Calculated properties

SnSiGe2O8 (P-1) was studied in DFT (PBE), where its unit cell volume (12 atoms) equals 119.7 Å³.
Na2CdF2Cl2 (P4/mmm) was studied in DFT (LDA), where its unit cell volume (Z = 1) equals 154.9 Å³.
vanadium phosphorus trisulfide (R-3) was studied in r²SCAN+rVV10, where its unit cell volume (hexagonal axes, 30 atoms) equals 576.3 Å³.
magnesium silver antimonide (P4/mmm) was studied in DFT (r2SCAN), where its unit cell volume (12 atoms) equals 268.0 Å³ and its volume per atom equals 22.33 Å³.
CsRbAgSbCl6 (F-43m) was studied in DFT (PBEsol), where its unit cell volume equals 1170 Å³ and its number of formula units Z equals 4.
MgCdTe2 (P3m1) was studied in DFT (PBEsol), where its unit cell volume equals 134.4 Å³, its number of atoms in the cell equals 4 and its volume per atom equals 33.61 Å³.
Within MACE-MPA-0 (machine-learned potential), InGaSb2 (P3m1) is found to have a unit cell volume of 131.6 Å³ and a number of atoms in the cell of 4.
Within DFT (r2SCAN), CeAl8 (I4/mmm) is found to have a unit cell volume of 332.5 Å³ and a number of formula units Z of 2.
Within DFT (r2SCAN), HfTaGa (P4/nmm) is found to have a unit cell volume of 111.2 Å³ and a number of atoms in the cell of 6.
beta-nickel monoaluminide was studied in PBEsol, at 300 K with vibrations, on the crystal relaxed again in that, where its unit cell volume equals 23.76 Å³ and its number of formula units Z equals 1.
Fe3Pt4Al (Pmmm) was studied in DFT (r2SCAN), where its unit cell volume (Z = 1) equals 112.2 Å³ and its volume per atom equals 14.03 Å³.
Within r²SCAN+rVV10, Cs2CaAg2(SCN)6·2H2O (P21/c) is found to have a unit cell volume of 1110 Å³ and a number of atoms in the cell of 58.
CaCdSn (Pnma) was studied in r²SCAN+rVV10, where its unit cell volume equals 314.4 Å³ and its number of atoms in the cell equals 12.
Within PBEsol+U, TaSbO5 (Pmmm) is found to have a unit cell volume (14 atoms) of 196.9 Å³.
PbMgS2 (I4/mcm) was studied in DFT (r2SCAN), where its unit cell volume equals 351.1 Å³ and its number of formula units Z equals 4.
Within MACE-MPA-0 (machine-learned potential), Ba2CaNb3O9 (Cmmm) is found to have a unit cell volume of 416.9 Å³ and a number of atoms in the cell of 30.